Calculated properties

1. CaAuSi (space group P63/mmc): DFT (r2SCAN) states at the Fermi level 0.44 per eV per atom
2. C12H4CoS12 (space group P-1): r2SCAN+rVV10 states at the Fermi level 0.071 per eV per atom